monoclinic Rb2TeSe4 (C2/m); perturbation theory for the dielectric response (r2SCAN); high-frequency dielectric constant ε_∞ used in the polaron model 7.13
Na2InBr3 (P4/nmm); perturbation theory for the dielectric response (r2SCAN); high-frequency dielectric constant ε_∞ used in the polaron model 3.96
monoclinic NaGeClF2 (P21/m); perturbation theory for the dielectric response (r2SCAN); high-frequency dielectric constant ε_∞ used in the polaron model 2.98